compound  space group  functional  remark  result
hexagonal Mn₂CuBi₂  P6̄m2  r2SCAN meta-GGA  -  unit cell volume (5 atoms) 106.7 Å³; volume per atom 21.34 Å³
La2Hg6SiGe  Amm2  HISS  -  conventional cell volume 475.1 Å³; number of formula units Z 2
tetragonal MgAl₂GeN₄  I4̄2m  PET-MAD-S 1.6 (machine-learned potential)  -  unit cell volume 177.0 Å³; number of formula units Z 2
monoclinic In₅As₄P  C2  r2SCAN+rVV10  -  volume of the unit cell 1102 Å³; number of formula units Z 4
monoclinic Tl₂AlF₆  C2/m  SevenNet-0 (machine-learned potential)  doubtful: it relaxed to a cell whose proportions differ from the given one's by over 8%  unit-cell volume 300.9 Å³; number of atoms in the cell 18; volume per atom 16.72 Å³
tetragonal Ca₈BiAs₅  I4̄  r2SCAN+rVV10  -  cell volume (28 atoms) 730.2 Å³
hexagonal InTe  P6₃/mmc  r2SCAN+rVV10  -  unit cell volume (Z = 4) 284.9 Å³
hcp Ho  P6₃/mmc  r2SCAN meta-GGA  -  cell volume V 63.58 Å³; number of atoms in the cell 2
monoclinic Li₄Al₃GaO₈  C2  DFT (PBE)  -  conventional cell volume 350.3 Å³; number of formula units Z 2
wurtzite AlAs  -  DFT (PBEsol)  -  cell volume V (Z = 2) 91.85 Å³
Na2ZnBr4  Pnma  r2SCANh  -  unit cell volume 831.9 Å³; number of formula units Z 4; volume per atom 29.71 Å³
monoclinic Sc₃Ga₂N₅  C2/m  DFT (PBE)  -  unit cell volume 218.0 Å³; number of formula units Z 2
orthorhombic TiTa₂Si₆  C222  DFT (PBE)  -  cell volume 260.9 Å³; number of formula units Z 2
trigonal Ga₃Al₅As₈  P3m1  DFT (PBE)  -  unit-cell volume 379.7 Å³; number of atoms in the cell 16
triclinic CsPbO(CO₃)  P1  r2SCAN meta-GGA  -  cell volume (14 atoms) 247.4 Å³
Ta2Co3Ru3  Fmmm  HSE06 hybrid DFT  -  cell volume V 417.0 Å³; number of formula units Z 4; volume per atom 13.03 Å³